Calculations on SrGeZnSb₂ [Cmc2₁, no. 36] with DFT-PBEsol yield a unit-cell volume of 526.2 Å³, a number of formula units Z of 4 and a volume per atom of 26.31 Å³.
Calculations on Sr₄CaCd [P4/mmm, no. 123] with DFT-PBEsol yield a unit cell volume (6 atoms) of 258.7 Å³.
Calculations on TaNbC [P3m1, no. 156] with PET-MAD-S 1.6 (machine-learned potential) yield a unit cell volume (3 atoms) of 41.86 Å³.
Calculations on Zr₂TiN₃ [I4/mmm, no. 139] with SevenNet-0 (machine-learned potential) yield a unit cell volume of 138.0 Å³ and a number of formula units Z of 2.
With r²SCAN+D4, we obtain for NbSiS2Br6 [P-1] a conventional cell volume (Z = 2) of 622.6 Å³.
With DFT-r2SCAN, we obtain for KNaTaNbO₆ [R3̄, no. 148] a unit cell volume (hexagonal axes, 60 atoms) of 841.2 Å³ and a volume per atom of 14.02 Å³.
Calculations on Hf₂C [R3̄m, no. 166] with DFT-r2SCAN yield a volume of the unit cell (hexagonal axes, 9 atoms) of 146.5 Å³.
With DFT (LDA), we obtain for SnGeS₂ [Pm, no. 6] a conventional cell volume of 85.80 Å³ and a number of formula units Z of 1.
Calculations on Nb₃Co₃C [Fd3̄m, no. 227] with DFT-r2SCAN yield a cell volume V of 1472 Å³ and a number of atoms in the cell of 112.
With SCAN+rVV10, we obtain for H [Pa3̄, no. 205] (remark: doubtful: the pseudopotential, basis or grid may have caused an error) a unit cell volume of 79.49 Å³, a number of atoms in the cell of 8 and a volume per atom of 9.936 Å³.
Calculations on HfSe [I41md] with DFT-r2SCAN yield a volume of the conventional unit cell (8 atoms) of 154.8 Å³.
With DFT-r2SCAN, we obtain for Na₃Cr₄O₈ [C2/m, no. 12] a cell volume (Z = 2) of 321.6 Å³.